DFT results

Crystal	Symmetry	Functional	Remark	Result
hübnerite (manganese tungsten oxide)	-	Boltzmann equation in r2SCAN+U	without scattering by spins	ratio of the best direction's lattice thermal conductivity to the worst's at 300 K by the Boltzmann equation in r2SCAN+U 2.13; lattice thermal conductivity in its worst direction at 300 K by the Boltzmann equation in r2SCAN+U 3.61 W/(m K); mean lattice thermal conductivity in r2SCAN+U at 300 K 5.44 W/(m K)
BaSr2Y2Cu2PtO10	Cm	Boltzmann equation in r2SCAN+U	without scattering by spins	ratio of the best direction's lattice thermal conductivity to the worst's at 300 K by the Boltzmann equation in r2SCAN+U 1.50; lattice thermal conductivity in its worst direction at 300 K by the Boltzmann equation in r2SCAN+U 1.72 W/(m K); mean lattice thermal conductivity at 300 K by the Boltzmann equation in r2SCAN+U 2.26 W/(m K); mean lattice thermal conductivity in r2SCAN+U at 300 K in grains of 50 nm 1.7 W/(m K)
Ag2CrO2	P-3m1	Boltzmann equation in r2SCAN+U	without scattering by electrons or spins; metallic, and in good metals electrons carry most of the heat; the lattice part leaves out scattering by electrons, so may be too high	ratio of the best direction's lattice thermal conductivity to the worst's at 300 K by the Boltzmann equation in r2SCAN+U 5.80; lattice thermal conductivity in its worst direction at 300 K by the Boltzmann equation in r2SCAN+U 3.70 W/(m K); mean lattice thermal conductivity in r2SCAN+U at 300 K 15.51 W/(m K)